Simulation summary

Calculations on NaGaAs (space group C2/m) (-1% equibiaxial strain in (001)) with PET-OMat-S (machine-learned potential) yield a minimum optical phonon frequency ω_min at the Γ point (imaginary modes negative) of 78.20 1/cm.
With hybrid DFT (HSE06), we obtain for barium disulfide (BaS2) (space group Immm) (+3.6% equibiaxial strain in (010)) a minimum optical phonon frequency ω_min at the Γ point (imaginary modes negative) of 98.01 1/cm.
With rVV10+SOC, we obtain for Ba2HfS2Se2 (space group I4/mmm) a minimum optical phonon frequency ω_min at the Γ point (imaginary modes negative) of 58.29 1/cm.
Calculations on Hf5ZrO6 (space group P-6) (applied [1-100]–[0001] shear of +3%) with SevenNet-0 (machine-learned potential) yield a minimum optical phonon frequency ω_min at the Γ point (imaginary modes negative) of 80.43 1/cm.
With DFT (r2SCAN), we obtain for BaSrMg4In2Ga2 (space group Amm2) a minimum optical phonon frequency ω_min at the Γ point (imaginary modes negative) of 66.53 1/cm.
Calculations on CuPbAsO4 (space group P-1) (-0.75% biaxial strain in the (001) plane) with DFT (PBEsol) yield a minimum optical phonon frequency ω_min at the Γ point (imaginary modes negative) of 51.24 1/cm, a direction-averaged optical dielectric constant of 4.852 and a n∞ (orientational average) of 2.203.
Calculations on BaGeF6 (space group R-3) with PET-MAD-S 1.6 (machine-learned potential) yield a minimum optical phonon frequency ω_min at the Γ point (imaginary modes negative) of 76.07 1/cm.
With DFT (PBEsol), we obtain for LaAgMgGa4 (space group P4/mmm) a minimum optical phonon frequency ω_min at the Γ point (imaginary modes negative) of 57.87 1/cm.
With PET-OMAD-S (machine-learned potential), we obtain for KHgTlCl6 (space group P312) a minimum optical phonon frequency ω_min at the Γ point (imaginary modes negative) of 24.71 1/cm.
Calculations on Ga4SbAsBi2 (space group I-4) with MACE-MPA-0 (machine-learned potential) yield a minimum optical phonon frequency ω_min at the Γ point (imaginary modes negative) of 50.39 1/cm.
Calculations on Mg3ZnSeTe3 (space group Cm) (-1.5% equibiaxial strain in (100)) with PET-OMAD-S (machine-learned potential) yield a minimum optical phonon frequency ω_min at the Γ point (imaginary modes negative) of 32.75 1/cm.
Calculations on MgGeO3 (space group R32) (on the lattice of MgSiO3) with PET-OMat-S (machine-learned potential) yield a minimum optical phonon frequency ω_min at the Γ point (imaginary modes negative) of 241.8 1/cm.
With EAM (force field), we obtain for Mg4PdAl (space group I422) a minimum optical phonon frequency ω_min at the Γ point (imaginary modes negative) of 83.48 1/cm.
With HSEsol+SOC, we obtain for AgSn3 (space group P4/mmm) a minimum optical phonon frequency ω_min at the Γ point (imaginary modes negative) of -27.90 1/cm.
With BEEF-vdW, we obtain for Mg2SnSiAs4 (space group I-4) a minimum optical phonon frequency ω_min at the Γ point (imaginary modes negative) of 69.74 1/cm.
With DFT (r2SCAN), we obtain for SrMoS4 (space group I41/a) a minimum optical phonon frequency ω_min at the Γ point (imaginary modes negative) of 28.83 1/cm.